DFT results

W3Ni (space group P21/m) / DFT (r2SCAN) / volume of the unit cell (80 atoms): 1162 Å³ / volume per atom: 14.53 Å³